First-principles data

rigid-ion Morse (force field) run on orthorhombic Ti2ZrBa3O9 in #65 finished: cell volume (Z = 2) = 404.0 Å³
SevenNet-l3i5 (machine-learned potential) run on rhombohedral PtTe in #166 finished: conventional cell volume (hexagonal axes) = 283.9 Å³, number of atoms in the cell = 12